{"compound": "tetragonal CdZnTe2(112) [zincblende (110)]/tetragonal InGaSb2(100) [zincblende (110)], fit 4", "method": "r2SCAN+rVV10 with dielectric-dependent hybrid r2SCAN band edges", "remark": "not checked against measurements", "valence offset (film less substrate) [eV]": -0.91, "conduction offset (film less substrate) [eV]": 0.84}
{"compound": "SrCaMgSbP", "space_group": "Cmc21, No. 36", "method": "r2SCAN+rVV10", "bulk modulus [GPa]": 44}
{"compound": "BaSrZnS3", "space_group": "Pnma, No. 62", "method": "r2SCAN and r2SCAN+rVV10", "highest polar longitudinal frequency [cm-1]": 336}
{"compound": "PtZnIn", "space_group": "F-43m, No. 216", "method": "DFT-PBEsol", "phonon-limited resistivity at 300 K [μΩ cm]": 7.1}